First-principles data

Compound, Symmetry, Theory, Remark, Result
TaTeSe, C2/m, r2SCAN+D4, -, volume of the unit cell 296.3 Å³; number of formula units Z 4; volume per atom 24.69 Å³
tetragonal LiAgB2S4, "I-4, tetragonal", rMS-RPBEl, -, volume of the unit cell 252.1 Å³; number of formula units Z 2; volume per atom 15.75 Å³
chalcopyrite MgGeP2, -, DFT (r2SCAN), -, volume of the unit cell 351.8 Å³; number of formula units Z 4
zinc-blende MgSe, F-43m, DFT (r2SCAN), -, volume of the unit cell (8 atoms) 209.5 Å³; volume per atom 26.18 Å³
cubic Cs3SO4F, "P-43m, cubic", MS2, -, volume of the unit cell (9 atoms) 209.8 Å³
orthorhombic ThSbI, "Pmmn, orthorhombic", optB86b-vdW, -, volume of the unit cell (Z = 2) 242.6 Å³
triclinic CuV2O6, "P-1, triclinic", DFT-PBEsol, -, volume of the unit cell (9 atoms) 113.9 Å³
cubic Cs2SrCdCl6, "Fm-3m, cubic", mBEEF, -, volume of the unit cell (40 atoms) 1340 Å³
tetragonal PbO, "P4/nmm, tetragonal", SevenNet-0+D3(BJ) (machine-learned potential), doubtful: it relaxed to a cell whose proportions differ from the given one's by over 8%, volume of the unit cell 79.78 Å³; number of atoms in the cell 4; volume per atom 19.95 Å³
monoclinic C14H10ClN3Pt, "C2/c, monoclinic", r2SCAN+rVV10, -, volume of the unit cell 1208 Å³; number of atoms in the cell 116
tetragonal USnO4, "I41/amd, tetragonal", SevenNet-l3i5 (machine-learned potential), -, volume of the unit cell 369.5 Å³; number of atoms in the cell 24
tetragonal MnPd3Pt4, "I4/mmm, tetragonal", DFT (r2SCAN), -, volume of the unit cell (Z = 2) 240.2 Å³; volume per atom 15.01 Å³
monoclinic Ru2Se3S, "P21, monoclinic", hybrid DFT (HSE06), -, volume of the unit cell 200.5 Å³; number of formula units Z 2
Na3ZnYSe4, P-43m, DFT (r2SCAN), -, volume of the unit cell (Z = 1) 248.9 Å³
cubic TaC, "F-43m, cubic", DFT-PBEsol, -, volume of the unit cell 110.2 Å³; number of formula units Z 4
tetragonal MgZnSi2As4, "I-4, tetragonal", DFT-PBEsol, -, volume of the unit cell 358.5 Å³; number of formula units Z 2